We ran r²SCAN on Sr2CaGaN3 (strontium calcium gallium nitride) (P4/mmm, no. 123) ([110]–[001] shear strain: +5.4%) (remark: doubtful) and found that its lowest zone-centre optic mode frequency (negative when imaginary) is 33.40 cm⁻¹.

We ran r²SCAN on an oxygen interstitial (O_i) in orthorhombic NbSrO3 (remark: with the framework broken) and found that its O binding energy (one added atom) is 3.08 eV.